According to r2SCAN, NdCo4B4 [P42/n] (remark: With all its spins parallel, the crystal lies 2.9 meV per spin above this order in r2SCAN, which is far less than in the model. So its spins don't follow the model, and none of these values can be relied on) has a Curie-Weiss temperature Θ_CW (4f moments not included) of -20 K.